With HSE06, we obtain for MoGe (P4/nmm) a calculated E_g of 0.00 eV.